Calculated properties

Q: What does r2SCAN with HSE06 band edges give for a film of Sb3Sc on a-HfSiO4 (remark: a learned potential made the glass; doubtful)?
A: The hole Schottky barrier is 4.821 eV.